formula, symmetry, theory, remark, result
ordered In0.5Al0.5Sb0.75As0.25, R3m, MACE-MPA-0 (machine-learned potential), -, cell volume V (hexagonal axes) 749.0 Å³; number of atoms in the cell 24; volume per atom 31.21 Å³
In1 Li1 O1, P4/mmm, SevenNet-0 (machine-learned potential), -, cell volume V (Z = 1) 41.57 Å³
Al4 Cu1 Mo1, P4/mmm, LDA, -, cell volume V 98.90 Å³; number of formula units Z 1
ordered Hf0.25Zr0.75O2, Pmmm, SevenNet-l3i5 (machine-learned potential), -, cell volume V 135.1 Å³; number of atoms in the cell 12
CaPbHf2O6, Imm2, PBEsol, -, cell volume V 264.9 Å³; number of formula units Z 2; volume per atom 13.24 Å³
YLuCl3F3, Fmm2, PET-MAD-S 1.6 (machine-learned potential), -, cell volume V 849.1 Å³; number of formula units Z 4
3R-CuAlO2, -, HSE06, -, "cell volume V (hexagonal axes, Z = 3) 119.4 Å³"
Al1 Ga1 In2 Sb4, Cm, PET-OMAD-S (machine-learned potential), -, cell volume V 506.7 Å³; number of formula units Z 2
Pb2P2S6, P21/c, r2SCAN, -, cell volume V 477.4 Å³; number of atoms in the cell 20; volume per atom 23.87 Å³
Cs1 Sb1 Sr1, P6_3/mmc, HSE06, -, cell volume V 236.7 Å³; number of formula units Z 2
Br4 Cl2 Cs2 Ir1, I4/mmm, PBEsol, -, cell volume V (18 atoms) 565.1 Å³
VWO4, Pbcn, r2SCAN+U+rVV10, -, cell volume V (24 atoms) 253.0 Å³; volume per atom 10.54 Å³
Cs3 H4 Na1 Pd2, Amm2, PET-MAD-S 1.6+D3(BJ) (machine-learned potential), -, cell volume V 475.6 Å³; number of formula units Z 2
InGa5Bi6, P3m1, HSE06, -, cell volume V 397.6 Å³; number of atoms in the cell 12
N2 Sc1 Y1, P4mm, PBEsol, -, cell volume V (Z = 3) 154.0 Å³
Mn2 Nb5 Ta5, Pmmm, r2SCAN, -, cell volume V 201.3 Å³; number of formula units Z 1
Ag3CuS2, I41/amd, vdW-DF2, -, cell volume V (48 atoms) 1108 Å³
Fe5 Pt1, R-3m, MACE-MPA-0 (machine-learned potential), not the ground state; doubtful: it relaxed to a cell whose proportions differ from the given one's by over 8%, cell volume V (hexagonal axes) 269.9 Å³; number of formula units Z 3; volume per atom 14.99 Å³
B2 IrAl, Pm-3m, optB88-vdW, -, cell volume V (2 atoms) 27.80 Å³
Hf1 O8 Si1 Ti2, Imm2, HSE06, -, cell volume V 244.8 Å³; number of atoms in the cell 24
C4 Rh1 Sc3, Immm, r2SCAN, -, cell volume V 185.3 Å³; number of atoms in the cell 16; volume per atom 11.58 Å³
Cl6 Pb1 Zn1, R-3, MACE-MPA-0 (machine-learned potential), -, "cell volume V (hexagonal axes, 24 atoms) 628.7 Å³"
C1 O6 Sc6, R-3m, r2SCAN, -, cell volume V (hexagonal axes) 446.2 Å³; number of formula units Z 3; volume per atom 11.44 Å³
As4 Mg2 Sr3, C2/m, r2SCAN+SOC, -, cell volume V 478.4 Å³; number of atoms in the cell 18